AlTiV2O6 (R3) by r2SCAN+U → distance to the next valence band of its spin 0.09 eV
Lu5Ru2O12 (C2/m) by r2SCAN meta-GGA → distance to the next valence band of its spin 0.30 eV
Sr2Mn2O4Se (Pnma) by r2SCAN meta-GGA → distance to the next valence band of its spin 0.22 eV
Cr2Ti4O11 (P-1) by r2SCAN+U → distance to the next valence band of its spin 0.24 eV
PbGa2PaBr8 (P2/m) by r2SCAN+rVV10 → distance to the next valence band of its spin 0.80 eV, distance to the valence top of the other spin 0.78 eV
CaCuP2O7 (P-1) by r2SCAN meta-GGA → distance to the next valence band of its spin 0.00 eV
HgTiI3 (P-6c2) by r2SCAN+U+rVV10 → distance to the next valence band of its spin 0.85 eV
Na2Mn2Cl7 (C2/m) by r2SCAN+U+rVV10 → distance to the next valence band of its spin 0.17 eV
CuTiF6 (P-1) by r2SCAN meta-GGA → distance to the next valence band of its spin 0.81 eV
MgV4O10 (P-1) by r2SCAN+U → distance to the next valence band of its spin 0.08 eV
RbCoSeCl6 (P1) by r2SCAN+U+rVV10 → distance to the next valence band of its spin 0.38 eV
Li3USn2S6 (C2/m) by r2SCAN meta-GGA → distance to the next valence band of its spin 0.01 eV
SrHgF5 (C2/c) by r2SCAN meta-GGA → distance to the next valence band of its spin 0.18 eV
Mn2Nb2O7 (C2/m) by r2SCAN+U → distance to the next valence band of its spin 0.07 eV
Ba2MgNpS5 (Cmc21) by r2SCAN+rVV10 → distance to the next valence band of its spin 0.00 eV
Pb2VBr6 (R-3) by r2SCAN+U+rVV10 → distance to the next valence band of its spin 0.01 eV